Calculated properties

## HfTi2GeO8 (space group Cmmm)
MACE-MPA-0 (machine-learned potential) results
unit cell volume: 262.1 Å³
number of formula units Z: 2